Q: What does DFT-r2SCAN give for Eu7Au3 (P63mc)?
A: The nearest neighbours (Eu–Au) is 3.07 Å.

Q: What does DFT-r2SCAN give for Hf2PdSi2 (P4/mbm)?
A: The interband ε2 (0.5 eV) is 21, the interband ε2 (0.75 eV) is 35, the interband ε2 (1 eV) is 27, the interband ε2 (1.25 eV) is 29, the interband ε2 (1.5 eV) is 31 and the interband ε2 (2 eV) is 18.

Task: estimate the DFT-r2SCAN result for In5Sn (R32).
Answer: states at the Fermi level 0.47 per eV per atom

Task: estimate the r2SCAN+rVV10 result for Zr2At5Cl (Amm2).
Answer: energy above hull 13 meV/atom, density 6.64 g/cm³ and formation energy with spin-orbit coupling -0.920 eV/atom

Task: estimate the DFT-r2SCAN result for BaNi5P3 (Cmcm).
Answer: mean Bader basin volume (Ba) 22.0 Å³, mean Bader basin volume (Ni) 11.3 Å³ and mean Bader basin volume (P) 15.7 Å³

Task: estimate the PBE0 result for an In-site vacancy neighboring Ga replacing In in bixbyite indium(III) oxide (remark: the host may rearrange around Ga_In–v_In(+1)).
Answer: transition level above valence band (+1/0) 1.21 eV

Q: What does r2SCAN with spin–orbit coupling give for DyCuSn (P63/mmc) (remark: The undoped crystal's own electrons and holes change the coefficient by 10 μV/K or more up to 10²¹ per cm³ at 300 K, up to 10²¹ at 600 K and up to 10²¹ at 900 K, and the second set's often at heavier doping and lower temperature too. Those values, of which some even have their sign reversed, hang on the overlap, and on giving electrons and holes the same relaxation time. r2SCAN can close a real gap. In the DFT code and without spin-orbit coupling, HSE06 gives these bands no gap)?
A: The undoped Seebeck coefficient (300 K) is -3 μV/K, the undoped Seebeck coefficient (600 K) is -7 μV/K and the undoped Seebeck coefficient (900 K) is -11 μV/K.

Q: What does DFT-r2SCAN give for crystalline IrRu on amorphous ZrO2 (remark: a learned potential made the glass; this method failed its lab check)?
A: The effective work function is 4.807 eV.

Task: estimate the DFT-PBEsol result for LaScAg2Cd2As4 (P3m1).
Answer: volume 21.9 Å³/atom

Q: What does OFR2 give for CaCu2In (R-3m)?
A: The density of states within about 0.2 eV of the Fermi level is 0.405 states/eV per atom and the mean Fermi velocity is 7.734 10⁵ m/s.

Q: What does DFT-PBEsol give for AgZnAsO4 (I-4) ((001) plane strained biaxially by +1.5%, remaining dimensions unchanged) (remark: without LO-TO splitting)?
A: The highest zone-center phonon frequency is 784 cm-1.

Task: estimate the DFT-r2SCAN result for YTi2Ga4 (I4/mmm).
Answer: largest spin moment within a sphere 0.76 μB

Q: What does SevenNet-0 (machine-learned potential) give for ZrCoSi3(100) surface (Cmmm) (slab thickness = 7.6 Å)?
A: The surface energy is 1.46 J/m2.

Task: estimate the r2SCAN+rVV10 result for CsFeNpS3 (Cmcm).
Answer: net magnetic moment 0.00 μB/atom

Q: What does DFT-r2SCAN give for LaRh2Bi (R-3m)?
A: The interband ε2 (3 eV) is 13 and the interband ε2 (5 eV) is 7.4.

Task: estimate the r2SCAN+U result for Mg2FeSbO6 (R3) (at 300 K).
Answer: median free path (heat carriers) 69 nm, median speed (heat carriers) 4.1 km/s and median lifetime (heat carriers) 14 ps

Q: What does DFT-r2SCAN give for Ta2Rh3Pd3 (Pmmm)?
A: The plasma frequency is 3.54 eV, the rms Fermi velocity is 4.00 ×10⁵ m/s, the resistivity times mean free path is 18.9 ×10⁻¹⁶ Ω m², the lowest plasma frequency is 3.15 eV, the highest plasma frequency is 3.88 eV and the resistivity times mean free path along best axis is 14.5 ×10⁻¹⁶ Ω m².

Q: What does DFT-r2SCAN give for Ca2RhIr3P4 (P-4m2)?
A: The formation energy is -0.97 eV/atom.

Q: What does DFT-HSE06 give for holes in the valence band of dysprosium oxysulfide (P-3m1)?
A: The Seebeck coefficient at 300 K (doping 1e+18 per cm³) is 615 μV/K, the Seebeck coefficient at 300 K (doping 1e+19 per cm³) is 417 μV/K, the Seebeck coefficient at 300 K (doping 1e+20 per cm³) is 223 μV/K and the Seebeck coefficient at 300 K (doping 1e+21 per cm³) is 59 μV/K.

Task: estimate the r2SCAN+rVV10 result for C17H15ClO5 (P-1).
Answer: hole mass (at 16° from the normal to the bc plane) 38 m_e

Q: What does r2SCAN+rVV10 give for RbKEu2Bi2 (P4mm)?
A: The distance to the next valence band of its spin is 0.00 eV and the distance to the valence top of the other spin is 0.91 eV.

Task: estimate the DFT-HSE06 result for NpAl3 (Pm-3m) (+3% uniaxial strain parallel to [110]) (remark: not the ground state; doubtful; without LO-TO splitting).
Answer: highest zone-center phonon frequency 264 cm-1

Task: estimate the DFT-r2SCAN result for CdGa2SiO6 (R3).
Answer: highest zone-centre vibration of the computed cell 755.3 cm⁻¹

Task: estimate the HSE06 with spin-orbit coupling result for Ba5SiB2N6 (Imm2).
Answer: theoretical band gap 1.86 eV